First-principles data

At the Meep, on r²SCAN+rVV10 level, Ti$_4$CuSe$_8$ (space group C2/m, monoclinic) shows a 365 nm extinction ratio as a wire-grid polarizer of 27.9 dB and an optical transmission through the wire-grid polarizer (WGP) at 365 nm of 66 %.
At the Meep, on r²SCAN+rVV10 with the gap of HSE06 level, stannite-type CdCu$_2$GeTe$_4$ shows a 365 nm extinction ratio as a wire-grid polarizer of 22.8 dB and an optical transmission through the wire-grid polarizer (WGP) at 365 nm of 68 %.
According to Meep, on r²SCAN, Ga$_3$IrY$_3$ (space group C2/m, monoclinic) has a 365 nm extinction ratio as a wire-grid polarizer of 23.3 dB and an optical transmission through the wire-grid polarizer (WGP) at 365 nm of 65 %.
At the Meep, on r²SCAN level, SnZrPt$_2$ (space group Fm$\bar{3}$m, cubic) shows a 365 nm extinction ratio as a wire-grid polarizer of 32.2 dB and an optical transmission through the wire-grid polarizer (WGP) at 365 nm of 64 %.